compound  symmetry  functional  result
AgCu2Al3  Fmm2  PET-OMat-S (machine-learned potential)  conventional cell volume 365.3 Å³; number of atoms in the cell 24
monoclinic InGaY4N6  Cm  DFT (r2SCAN)  conventional cell volume 380.8 Å³; number of formula units Z 2
rhombohedral Sr4HgPb2  R-3m  DFT (PBEsol)  conventional cell volume (hexagonal axes, Z = 3) 764.9 Å³
Zr3Zn  Pm-3m  DFT (r2SCAN)  conventional cell volume (4 atoms) 81.89 Å³
tetragonal Sr2BaIn  P4mm  MS1  conventional cell volume (4 atoms) 191.3 Å³
orthorhombic WVSi2  Pmc21  DFT (PBE)  conventional cell volume 111.0 Å³; number of formula units Z 2; volume per atom 13.87 Å³
hexagonal MgAl2P2  P63/mmc  DFT (PBEsol)  conventional cell volume (10 atoms) 192.7 Å³
L21 Co2ZrGa  -  DFT (r2SCAN)  conventional cell volume 218.8 Å³; number of formula units Z 4
trigonal AuCuGa  P3m1  hybrid DFT (HSE06)  conventional cell volume 45.93 Å³; number of formula units Z 1
tetragonal Zr2TiRh3  P4/mmm  DFT (r2SCAN)  conventional cell volume (6 atoms) 99.54 Å³
Fe3Rh  Fm-3m  DFT (r2SCAN)  conventional cell volume 201.4 Å³; number of atoms in the cell 16
trigonal Y2Pt5Ga4  P-3m1  MS2  conventional cell volume 199.8 Å³; number of formula units Z 1